DFT results

With DFT-r2SCAN, we obtain for YHfPd6 (space group P4/mmm) a resistivity times mean free path along worst axis of 26.1 ×10⁻¹⁶ Ω m². Calculations on Ta3NbSn (space group C2/c) with DFT-r2SCAN yield a resistivity times mean free path along worst axis of 27.9 ×10⁻¹⁶ Ω m². With DFT-r2SCAN, we obtain for Sr2Ga3Al (space group P-6m2) a resistivity times mean free path along worst axis of 41.9 ×10⁻¹⁶ Ω m². Calculations on Ti3Au2Ga3 (space group Immm) with DFT-r2SCAN yield a resistivity times mean free path along worst axis of 25.6 ×10⁻¹⁶ Ω m². With DFT-r2SCAN, we obtain for SrNi2Ga9 (space group P6/mmm) a resistivity times mean free path along worst axis of 17.6 ×10⁻¹⁶ Ω m². Calculations on Pd9In2Sb (space group P4/mmm) with DFT-r2SCAN yield a resistivity times mean free path along worst axis of 18.2 ×10⁻¹⁶ Ω m². With DFT-r2SCAN, we obtain for Zr4NbNi5Sn5 (space group R3m) a resistivity times mean free path along worst axis of 137 ×10⁻¹⁶ Ω m². With DFT-r2SCAN, we obtain for BaSr2Zn2 (space group C2/m) a resistivity times mean free path along worst axis of 37.9 ×10⁻¹⁶ Ω m². With DFT-r2SCAN, we obtain for Y6C2TeSe3 (space group C2/m) a resistivity times mean free path along worst axis of 44.5 ×10⁻¹⁶ Ω m². Calculations on Rh4SiP (space group R-3m) with DFT-r2SCAN yield a resistivity times mean free path along worst axis of 8.13 ×10⁻¹⁶ Ω m². With DFT-r2SCAN, we obtain for Zr6CoGa2 (space group P-62m) a resistivity times mean free path along worst axis of 26.2 ×10⁻¹⁶ Ω m² and a spin polarisation of current of 23 %. Calculations on SrAlSn3 (space group C2/m) with DFT-r2SCAN yield a resistivity times mean free path along worst axis of 55.7 ×10⁻¹⁶ Ω m². Calculations on NaAg2PtBr8 (space group P2/m) with r2SCAN+rVV10 yield a resistivity times mean free path along worst axis of 396 ×10⁻¹⁶ Ω m². With DFT-r2SCAN, we obtain for ScMg3Cu8 (space group P3m1) a resistivity times mean free path along worst axis of 19.9 ×10⁻¹⁶ Ω m². Calculations on Sc5Fe2Ag (space group I4/mcm) with DFT-r2SCAN yield a resistivity times mean free path along worst axis of 31.3 ×10⁻¹⁶ Ω m² and a spin polarisation of current of 24 %. With DFT-r2SCAN, we obtain for Mg4ZnSn3 (space group P4/mmm) a resistivity times mean free path along worst axis of 14.0 ×10⁻¹⁶ Ω m². Calculations on Y2Pd4Ga3Ge (space group P-4m2) with DFT-r2SCAN yield a resistivity times mean free path along worst axis of 51.6 ×10⁻¹⁶ Ω m². Calculations on Sr5Ir2Ga5 (space group C2/m) with DFT-r2SCAN yield a resistivity times mean free path along worst axis of 46.7 ×10⁻¹⁶ Ω m². With DFT-r2SCAN, we obtain for PrCuAl3 (space group I4mm) a resistivity times mean free path along worst axis of 22.9 ×10⁻¹⁶ Ω m². With DFT-r2SCAN, we obtain for Cu5Zn3 (space group P4/mmm) a resistivity times mean free path along worst axis of 9.07 ×10⁻¹⁶ Ω m². With DFT-r2SCAN, we obtain for Hf2ZnSb3 (space group P-4m2) a resistivity times mean free path along worst axis of 36.9 ×10⁻¹⁶ Ω m². Calculations on PrCo2Al8 (space group Pbam) with DFT-r2SCAN yield a resistivity times mean free path along worst axis of 53.5 ×10⁻¹⁶ Ω m². With DFT-r2SCAN, we obtain for LaHf4N6 (space group Cmcm) a resistivity times mean free path along worst axis of 98.7 ×10⁻¹⁶ Ω m². With DFT-r2SCAN, we obtain for Ba2ScPt7As3 (space group I-4m2) a resistivity times mean free path along worst axis of 83.5 ×10⁻¹⁶ Ω m². With DFT-r2SCAN, we obtain for TiNi6Sn (space group P4/mmm) a resistivity times mean free path along worst axis of 30.8 ×10⁻¹⁶ Ω m². Calculations on Mg2FeB6 (space group Pbam) with DFT-r2SCAN yield a resistivity times mean free path along worst axis of 117 ×10⁻¹⁶ Ω m². With DFT-r2SCAN, we obtain for ScTiGa (space group P4/nmm) a resistivity times mean free path along worst axis of 50.4 ×10⁻¹⁶ Ω m² and a spin polarisation of current of 19 %. Calculations on HfNiP (space group P-6m2) with DFT-r2SCAN yield a resistivity times mean free path along worst axis of 12.1 ×10⁻¹⁶ Ω m². With r2SCAN+rVV10, we obtain for RhZr2Te4 (space group C2/m) a resistivity times mean free path along worst axis of 32.0 ×10⁻¹⁶ Ω m². Calculations on Sc3AuGe3 (space group C2/m) with DFT-r2SCAN yield a resistivity times mean free path along worst axis of 42.7 ×10⁻¹⁶ Ω m². With DFT-r2SCAN, we obtain for Sr3Sn13 (space group Amm2) a resistivity times mean free path along worst axis of 39.4 ×10⁻¹⁶ Ω m². Calculations on CaPd4Bi2 (space group P42/mnm) with DFT-r2SCAN yield a resistivity times mean free path along worst axis of 33.5 ×10⁻¹⁶ Ω m².